{"compound": "tetragonal Ag2 Bi2 O2 S1 Se1", "space_group": "#99", "method": "rVV10", "volume of the conventional unit cell (8 atoms) [Å³]": 154.0, "volume per atom [Å³]": 19.25}
{"compound": "TlOsO4", "space_group": "I41/amd", "method": "DFT (r2SCAN)", "unit cell volume [Å³]": 450.0, "number of atoms in the cell": 24}
{"compound": "orthorhombic Au1 K1 Na2 S2", "space_group": "#58", "method": "SevenNet-l3i5 (machine-learned potential)", "remark": "doubtful: it relaxed to a cell whose proportions differ from the given one's by over 8%", "cell volume V (12 atoms) [Å³]": 337.4, "volume per atom [Å³]": 28.12}
{"compound": "triclinic Cd4 S1 Se5 Zn2", "space_group": "#1", "method": "DFT (PBE)", "volume of the conventional unit cell (Z = 1) [Å³]": 323.7}
{"compound": "orthorhombic Ag1 Ba1 Bi1 S1 Se2", "space_group": "#63", "method": "DFT (r2SCAN)", "unit-cell volume (Z = 4) [Å³]": 646.7, "volume per atom [Å³]": 26.95}
{"compound": "D024 ZrPd3", "method": "B3LYP", "conventional cell volume [Å³]": 266.7, "number of atoms in the cell": 16}
{"compound": "trigonal Al6 La2 Pd1", "space_group": "#164", "method": "OFR2", "conventional cell volume (Z = 1) [Å³]": 182.8}
{"compound": "MgLuZn", "space_group": "P-62m", "method": "DFT (LDA)", "cell volume V (Z = 3) [Å³]": 179.9, "volume per atom [Å³]": 19.99}
{"compound": "rhombohedral In1 Nb1 O3", "space_group": "#148", "method": "DFT (r2SCAN)", "volume of the unit cell (hexagonal axes, Z = 6) [Å³]": 530.1}
{"compound": "cubic As1 Na2 Rb1", "space_group": "#225", "method": "DFT (r2SCAN)", "unit cell volume [Å³]": 419.3, "number of formula units Z": 4, "volume per atom [Å³]": 26.20}
{"compound": "Ba4PbO5", "space_group": "I4/mmm", "method": "DFT (PBEsol)", "unit cell volume (Z = 2) [Å³]": 405.3}
{"compound": "monoclinic B4 Co1 Fe1 Ni2", "space_group": "#6", "method": "SevenNet-l3i5 (machine-learned potential)", "unit cell volume (8 atoms) [Å³]": 64.08, "volume per atom [Å³]": 8.010}
{"compound": "tetragonal Cd1 S2 Zn1", "space_group": "#115", "method": "r2SCAN+rVV10", "unit cell volume [Å³]": 88.04, "number of atoms in the cell": 4, "volume per atom [Å³]": 22.01}
{"compound": "ferroelectric orthorhombic HfO2", "method": "DFT (r2SCAN)", "volume of the unit cell [Å³]": 133.6, "number of formula units Z": 4}
{"compound": "trigonal Hg4 Se1 Te3", "space_group": "#156", "method": "MACE-MPA-0 (machine-learned potential)", "volume of the unit cell [Å³]": 284.4, "number of formula units Z": 1, "volume per atom [Å³]": 35.55}
{"compound": "Ag3SbCl8", "space_group": "C222", "method": "r2SCAN+rVV10", "cell volume V (24 atoms) [Å³]": 630.5}